Computed values

- Tl2GeTe4 in I222: r2SCAN+rVV10 modulus of rigidity 12 GPa, elastic modulus 29 GPa
- Y2Te4O11 in C2/c: DFT (r2SCAN) modulus of rigidity 41 GPa, elastic modulus 101 GPa
- tetragonal Mo4Ni3Al5B4 in I-4m2: DFT (r2SCAN) modulus of rigidity 121.8 GPa, elastic modulus 308 GPa
- ScNiZn in Pnma: DFT (PBE) modulus of rigidity 31.7 GPa
- rhombohedral RbPN2 in R-3m: DFT (PBE) modulus of rigidity 87 GPa, elastic modulus 215 GPa
- tetragonal CuGaSnSe4 in I-4: r2SCAN+rVV10 modulus of rigidity 23.7 GPa, elastic modulus 60 GPa
- tetragonal LiZnPS4 in I-4: DFT (PBE) modulus of rigidity 16 GPa, elastic modulus 40 GPa
- orthorhombic Ag2TiSe3 in Cmc2_1: r2SCAN+rVV10 modulus of rigidity 12 GPa, elastic modulus 31 GPa
- orthorhombic CoSnSb in Pmn2_1: DFT (r2SCAN) modulus of rigidity 46 GPa, elastic modulus 119 GPa
- cubic Li3RhHg4 in Im-3m: DFT (r2SCAN) modulus of rigidity 28 GPa, elastic modulus 75 GPa
- monoclinic TlAgCdSe2 in P2_1/m: r2SCAN+rVV10 modulus of rigidity 14 GPa, elastic modulus 38 GPa
- rhombohedral CmHfTa3C5 in R3m: DFT (r2SCAN) modulus of rigidity 194.4 GPa, elastic modulus 467 GPa
- cubic PbO in P2_13: r2SCAN+rVV10 modulus of rigidity 20 GPa, elastic modulus 51 GPa
- orthorhombic ZrIrGe in Pnma: DFT (r2SCAN) modulus of rigidity 97 GPa, elastic modulus 250 GPa
- half-Heusler LiGaSi: DFT (r2SCAN) modulus of rigidity 58 GPa, elastic modulus 133 GPa
- ThSb2 in P4/nmm: DFT (r2SCAN) modulus of rigidity 33.5 GPa, elastic modulus 88 GPa
- cubic Gd3ZrSbAs3 in Pm-3m: DFT (r2SCAN) modulus of rigidity 54 GPa, elastic modulus 132 GPa
- Si2O3F2 in Cc: r2SCAN+rVV10 modulus of rigidity 14.6 GPa, elastic modulus 35.7 GPa
- hexagonal V2CN in P6_3/mmc: DFT (r2SCAN) modulus of rigidity 213 GPa, elastic modulus 512 GPa
- orthorhombic Hf3Ir3PbBi2 in Imm2: DFT (r2SCAN) modulus of rigidity 48 GPa, elastic modulus 130 GPa
- orthorhombic CsNiTaSe3 in Cmcm, nonmagnetic calculation: DFT (r2SCAN) modulus of rigidity 26 GPa, elastic modulus 65 GPa
- tetragonal LiYPb2 in P4/nmm: DFT (r2SCAN) modulus of rigidity 25 GPa, elastic modulus 65 GPa
- orthorhombic TiRe2Co3P3 in Amm2: DFT (r2SCAN) modulus of rigidity 127 GPa, elastic modulus 330 GPa
- rhombohedral LuTiN2 in R-3m: DFT (r2SCAN) modulus of rigidity 175.5 GPa, elastic modulus 422 GPa
- K2Au2SnS4 in Fddd: DFT (r2SCAN) modulus of rigidity 8 GPa, elastic modulus 20 GPa
- triclinic Ta3Sb2O10F in P1: r2SCAN+rVV10 modulus of rigidity 41 GPa, elastic modulus 100 GPa
- Ti3Nb3Sn2 in R32: DFT (PBE) modulus of rigidity 20 GPa, elastic modulus 58 GPa
- orthorhombic LaMg2Ni in Cmcm: DFT (PBE) modulus of rigidity 22 GPa, elastic modulus 57 GPa
- Ti2TaRu2Rh in P-3m1, no spin: DFT (PBE) modulus of rigidity 30 GPa, elastic modulus 86 GPa
- trigonal Li2SiF6 in P-31m, nonmagnetic calculation: DFT (r2SCAN) modulus of rigidity 49 GPa, elastic modulus 120 GPa
- tetragonal AlTaO4 in I4_1/a: DFT (r2SCAN) modulus of rigidity 83 GPa, elastic modulus 225 GPa
- orthorhombic CeFeCoB6 in Imm2: DFT (r2SCAN) modulus of rigidity 177 GPa, elastic modulus 422 GPa